Simulation summary

Compound, Space group, System, Method, Remark, Result
ZrS₃ (zirconium trisulfide), P2₁/m, "point defect Cl_S, Wyckoff position 2e (0.74, 0.25, 0.45), at the chemical potential limit most favorable to the defect", r2SCAN+rVV10 with HSE06 band edges, further charges may be stable, formation energy with Fermi level in mid gap 0.46 eV
Pb₂(SO₄)F₂ (lead fluoride sulfate), C2/c, "point defect V_O, on the 8f position with (x, y, z) = (-0.01, 0.26, 0.61)", r2SCAN with HSE06 band edges, further charges may be stable, transition level above valence band (+2/0) 1.47 eV; transition level below conduction band (+2/0) 3.58 eV
a-Si₄₀N₄₀O₂₀, -, "point defect Mgᵢ, avg. over sites", HSE06, this method failed its lab check in oxides; a learned potential made the glass; the carrier often lies away from the defect, transition level above valence band (+2/+1) 2.65 eV; transition level below conduction band (+2/+1) 2.04 eV; transition level above valence band (+1/0) 2.61 eV; transition level below conduction band (+1/0) 2.07 eV
LaTi4Pd2, Cmmm, -, "a learned potential, harmonic, on a structure that the potential relaxed and DFT didn't", -, "lowest optical phonon at Γ (negative if imaginary) by a learned potential 85 cm⁻¹; highest phonon at Γ without the LO shift by a learned potential 298 cm⁻¹; lowest phonon among the waves that double the cell (negative if imaginary) by a learned potential 38 cm⁻¹; most imaginary phonon (negative, or 0 if there is none) by a learned potential 0 cm⁻¹; top of the phonon spectrum by a learned potential 315 cm⁻¹; mean phonon frequency by a learned potential 168 cm⁻¹"
C23H27N3O3S, P1, -, r2SCAN+rVV10, -, "electrons per atom (filled shells, C 2p) 2.8; band centre from the valence band top (filled shells, C 2p) -5.58 eV; electrons per atom (filled shells, H 1s) 0.6; band centre from the valence band top (filled shells, H 1s) -6.30 eV; electrons per atom (filled shells, O 2p) 4.9; band centre from the valence band top (filled shells, O 2p) -3.66 eV"
CdGaON, Pca21, -, r2SCAN, signs depend on the cell's orientation, second-harmonic coefficient (d33) -31.1 pm/V; second-harmonic coefficient (d32) -8.97 pm/V; second-harmonic coefficient (d31) -2.42 pm/V
SrAgAu₂Zn, I4̄m2, -, r2SCAN, -, states at the Fermi level per eV per atom of its element (Sr 4d) 0.47; states at the Fermi level per eV per atom of its element (Ag 4d) 0.041; states at the Fermi level per eV per atom of its element (Au 5d) 0.068; states at the Fermi level per eV per atom of its element (Zn 3d) 0.005
BaAgBi₀.₂₃₃P₀.₇₆₇, P6₃/mmc, random-alloy phase, r2SCAN+rVV10, -, volume 27.4 Å³ per atom
C4H4Li2O6, P21/c, -, r2SCAN+rVV10, -, gap slope with pressure -33.8 meV/GPa; calculated gap slope with log volume 1.07 eV; calculated least direct gap slope with log volume 1.01 eV; hydrostatic bulk modulus 31.7 GPa
Ba₂Ge₂Te₅, Pna2₁, "point defect I_Te, on the 4a site, fractional coordinates 0.08, 0.7, 0.55", r2SCAN+rVV10 with HSE06 band edges, -, transition level above valence band (+1/0) 1.08 eV; transition level below conduction band (+1/0) 0.26 eV; transition level above valence band (0/-1) 1.15 eV; transition level below conduction band (0/-1) 0.20 eV
Bi₆MgO₈(SO₄)₂, C2, "point defect Li_Mg, in the growth environment that most promotes this defect", r2SCAN with HSE06 band edges, -, formation energy with Fermi level in mid gap -0.14 eV
MgAl3SiAs5, C2221, temperature: 300, r2SCAN, -, lattice thermal conductivity along c at 300 K by the Boltzmann equation in r2SCAN 35.00 W/(m K)